{"compound": "Ag2AsOF5", "space_group": "Imm2, No. 44", "method": "DFT-r2SCAN", "unit cell volume (18 atoms) [Å³]": 304.7}
{"compound": "Mn5Pd", "space_group": "P-3m1, No. 164", "method": "DFT-PBEsol", "unit cell volume [Å³]": 133.0, "number of atoms in the cell": 12, "volume per atom [Å³]": 11.08}
{"compound": "Sr4MgZnSb2As2", "space_group": "Cm, No. 8", "method": "MACE-MPA-0+D3(BJ) (machine-learned potential)", "unit cell volume [Å³]": 587.6, "number of atoms in the cell": 20}
{"compound": "WTaC2", "space_group": "P4/mmm, No. 123", "method": "MACE-MPA-0 (machine-learned potential)", "conventional cell volume [Å³]": 43.20, "number of atoms in the cell": 4}
{"compound": "MgMn", "space_group": "Pm-3m, No. 221", "method": "DFT (LDA)", "volume of the unit cell (2 atoms) [Å³]": 30.59}
{"compound": "Rb2ZnSnS4", "space_group": "I-4, No. 82", "method": "DFT-PBEsol", "unit cell volume (Z = 2) [Å³]": 443.2, "volume per atom [Å³]": 27.70}
{"compound": "HfCo2NiSi5", "space_group": "P3m1, No. 156", "method": "DFT-PBEsol", "unit cell volume (9 atoms) [Å³]": 123.6, "volume per atom [Å³]": 13.73}
{"compound": "Cs2TaVCl12", "space_group": "P2/m, No. 10", "method": "DFT-HSE06", "unit cell volume (Z = 1) [Å³]": 555.7}
{"compound": "Cu2HgSiTe3Se", "space_group": "Cm", "method": "DFT-r2SCAN", "cell volume V (Z = 2) [Å³]": 425.6}
{"compound": "MgMn2Se2Te", "space_group": "Imm2, No. 44", "method": "DFT-HSE06", "remark": "not the ground state", "unit cell volume (12 atoms) [Å³]": 341.4}
{"compound": "LiAg3Mn2O6", "space_group": "C2/m, No. 12", "method": "r²SCAN+U", "volume of the unit cell (Z = 2) [Å³]": 273.1}
{"compound": "Gd2C", "space_group": "R-3m", "method": "DFT-PBEsol", "unit cell volume (hexagonal axes) [Å³]": 204.0, "number of formula units Z": 3}
{"compound": "Mg4La2PtCd", "space_group": "Amm2, No. 38", "method": "PET-OMAD-S (machine-learned potential)", "conventional cell volume (Z = 2) [Å³]": 388.4, "volume per atom [Å³]": 24.27}
{"compound": "InGaSb2", "space_group": "P3m1, No. 156", "method": "PET-OMAD-S (machine-learned potential)", "unit-cell volume (4 atoms) [Å³]": 126.1}
{"compound": "Ti2RuRh", "space_group": "Fm-3m, No. 225", "method": "DFT-PBEsol", "volume of the unit cell [Å³]": 228.3, "number of formula units Z": 4}
{"compound": "CaRh3GaGe", "space_group": "P-6m2, No. 187", "method": "DFT-HSE06", "unit cell volume [Å³]": 102.3, "number of atoms in the cell": 6, "volume per atom [Å³]": 17.05}
{"compound": "Cu3O2Cl2", "space_group": "P-1", "method": "r²SCAN+rVV10", "unit cell volume (Z = 1) [Å³]": 103.0, "volume per atom [Å³]": 14.72}
{"compound": "α-Ti", "space_group": "P63/mmc, No. 194", "method": "PET-OMat-S (machine-learned potential)", "cell volume (2 atoms) [Å³]": 34.66, "volume per atom [Å³]": 17.33}
{"compound": "calcite-type SrCO3", "method": "DFT-r2SCAN", "unit-cell volume (hexagonal axes, Z = 6) [Å³]": 432.0, "volume per atom [Å³]": 14.40}
{"compound": "Pt2Ga2Al", "space_group": "P-3m1, No. 164", "method": "PET-OMat-S (machine-learned potential)", "unit cell volume [Å³]": 83.57, "number of atoms in the cell": 5}
{"compound": "NaAlSe2", "space_group": "I-42d, No. 122", "method": "DFT (LDA)", "volume of the conventional unit cell [Å³]": 395.5, "number of atoms in the cell": 16, "volume per atom [Å³]": 24.72}
{"compound": "Ta2WMo", "space_group": "P4mm, No. 99", "method": "DFT-PBEsol", "unit cell volume [Å³]": 65.80, "number of formula units Z": 1}
{"compound": "ZnSiN2", "space_group": "P-6m2", "method": "MACE-MPA-0 (machine-learned potential)", "cell volume V [Å³]": 41.85, "number of formula units Z": 1, "volume per atom [Å³]": 10.46}
{"compound": "WNiAl", "space_group": "Cmmm, No. 65", "method": "SevenNet-l3i5 (machine-learned potential)", "remark": "doubtful: it relaxed to a cell whose proportions differ from the given one's by over 8%", "volume of the unit cell (12 atoms) [Å³]": 164.2}
{"compound": "Os2AlInO8", "space_group": "P-1, No. 2", "method": "DFT-r2SCAN", "conventional cell volume (12 atoms) [Å³]": 130.5}
{"compound": "Ni3Te2", "space_group": "P21/m, No. 11", "method": "DFT-r2SCAN", "unit cell volume (Z = 2) [Å³]": 173.3, "volume per atom [Å³]": 17.33}
{"compound": "ScIn3O6", "space_group": "R3, No. 146", "method": "DFT-PBE", "unit-cell volume (hexagonal axes) [Å³]": 388.7, "number of formula units Z": 3, "volume per atom [Å³]": 12.96}
{"compound": "GaAl3P2As2", "space_group": "R3m", "method": "N12", "unit-cell volume (hexagonal axes, 24 atoms) [Å³]": 503.8, "volume per atom [Å³]": 20.99}
{"compound": "MgCaO2", "space_group": "R-3m, No. 166", "method": "DFT-PBEsol", "unit-cell volume (hexagonal axes, Z = 3) [Å³]": 137.2}
{"compound": "Sr2Mg6RhIr", "space_group": "Fm-3m", "method": "DFT-r2SCAN", "cell volume (40 atoms) [Å³]": 1032}
{"compound": "rock-salt MgS", "space_group": "Fm-3m, No. 225", "method": "DFT-PBE", "unit-cell volume [Å³]": 142.7, "number of formula units Z": 4}
{"compound": "PbMg2Zn2SeTe4", "space_group": "Cm, No. 8", "method": "PET-OMat-S+D3(BJ) (machine-learned potential)", "unit cell volume [Å³]": 1209, "number of formula units Z": 4}